The (001) surface of CdGeO3 in C2/c (10.5 Å film) was studied in mBEEF, where its surface ionisation energy equals 6.9 eV. A two-dimensional (2D) nanosheet of SnInBiTe4 was studied in DFT-PBEsol (remark: doubtful), where its ionisation energy equals 5.1 eV. Within r²SCAN+U, orthorhombic NaCrF6(101) in Pnma, no. 62 (F termination above 2 F and Na2Cr, from the bulk band edges) is found to have a surface ionisation energy of 8.5 eV. tetragonal InAlP2(110) in I-42d, no. 122 (P termination above InAl, from the bulk band edges) was studied in DFT-HSE06, where its surface ionisation energy equals 5.9 eV. Within DFT-HSE06, orthorhombic KCaBr3(100) in Pnma, no. 62 (2 Br termination above K, from the bulk band edges) is found to have a surface ionisation energy of 8.1 eV. monoclinic YIrO4(001) in P21/c, no. 14 (O termination above Y, from the bulk band edges) was studied in DFT-r2SCAN, where its surface ionisation energy equals 4.8 eV. Within DFT-r2SCAN, α-B6O(10-11) (O termination above 2 B, from the bulk band edges) is found to have a surface ionisation energy of 6.3 eV. Within DFT-PBEsol, a thin (100)-oriented layer of KNa2VSe4 (thickness: approx. 11 Å, indexing: ordered cell, substitution: Te for outermost Se) is found to have an ionisation energy of 5.4 eV.